Calculated properties

Task: estimate the r2SCAN result for Y8AsP4S3 (R-3m).
Answer: absolute value of eQV_zz/h at the sulfur nucleus 1.32 MHz and max. NQR freq. (S) 0.662 MHz

Task: estimate the r²SCAN+rVV10 result for KNa₂LiBr₄ (Cmcm).
Answer: absolute value of eQV_zz/h at the sodium nucleus 0.685 MHz, max. NQR freq. (Na) 0.345 MHz, electric field gradient Vzz at Li -0.011 ×10²¹ V/m², EFG asymmetry parameter η at the Li site 0.47, absolute value of eQV_zz/h at the lithium nucleus 0.011 MHz and max. NQR freq. (Li) 0.006 MHz

Q: What does r²SCAN+U+rVV10 give for C12H24Ca2CoN6O24 (P-1)?
A: The absolute value of eQV_zz/h at the cobalt nucleus is 172 MHz and the max. NQR freq. (Co) is 36.7 MHz.

Q: What does r2SCAN give for NbMn₂ (Fd3̄m)?
A: The absolute value of eQV_zz/h at the manganese nucleus is 1.61 MHz and the max. NQR freq. (Mn) is 0.445 MHz.